DFT-r2SCAN gives SmPt3B in P4mm a nearest-neighbour Pt–B distance of 2.08 Å and a nearest-neighbour Sm–Pt distance of 2.89 Å.
r²SCAN with spin–orbit coupling predicts that KNdPdO3 in C2/m (remark: The undoped crystal's own electrons and holes change the coefficient by 10 μV/K or more up to 10¹⁸ per cm³ at 600 K and up to 10²⁰ at 900 K, and the second set's often at heavier doping and lower temperature too. Those values, of which some even have their sign reversed, hang on the gap, and on giving electrons and holes the same relaxation time. r2SCAN usually makes a gap too narrow. In the DFT code and without spin-orbit coupling, HSE06 gives these bands a gap of 2.35 eV) has a S (undoped, highest-σ direction, 600 K) of -555 μV/K, a S (undoped, highest-σ direction, 900 K) of -396 μV/K, a zero-doping Seebeck coefficient at 600 K in the second most conductive principal direction of -617 μV/K, a zero-doping Seebeck coefficient at 900 K in the second most conductive principal direction of -409 μV/K, an intrinsic thermopower along the third most conductive direction at 600 K of 122 μV/K and an intrinsic thermopower along the third most conductive direction at 900 K of 74 μV/K.
HSE06 with spin–orbit coupling gives In6Se7 in P2_1/m a S (undoped, highest-σ direction, 300 K) of 81 μV/K, a S (undoped, highest-σ direction, 600 K) of -107 μV/K, a S (undoped, highest-σ direction, 900 K) of -97 μV/K, a zero-doping Seebeck coefficient at 300 K in the second most conductive principal direction of -155 μV/K, a zero-doping Seebeck coefficient at 600 K in the second most conductive principal direction of 44 μV/K and a zero-doping Seebeck coefficient at 900 K in the second most conductive principal direction of 13 μV/K.
r²SCAN with spin–orbit coupling predicts that B2 IrAl (remark: The undoped crystal's own electrons and holes change the coefficient by 10 μV/K or more up to 10²¹ per cm³ at 300 K, up to 10²¹ at 600 K and up to 10²¹ at 900 K, and the second set's often at heavier doping and lower temperature too. Those values, of which some even have their sign reversed, hang on the overlap, and on giving electrons and holes the same relaxation time. HSE06 gives these bands no gap) has a Seebeck coefficient S (undoped, DOS scattering, 300 K) of 11 μV/K, a Seebeck coefficient S (undoped, DOS scattering, 600 K) of 25 μV/K and a Seebeck coefficient S (undoped, DOS scattering, 900 K) of 45 μV/K.
DFT-r2SCAN gives La4S7 in I-42m an electric field gradient Vzz at La of 8.97 ×10²¹ V/m², a η of the EFG at La of 0.43, an absolute value of the nuclear quadrupole coupling constant of lanthanum of 44.7 MHz and a position of the highest-frequency peak in the lanthanum NQR spectrum of 9.39 MHz.
DFT-r2SCAN gives Sc8N5 in R-3m a mean atomic volume of 14.6 A^3/atom.
DFT-r2SCAN predicts that Hf2W3Al in R-3m has a bulk modulus B0 of 195 GPa.
DFT-r2SCAN gives Y2Ir4SnGe3 in P-4m2 a DOS at EF with SOC of 0.46 per eV per atom.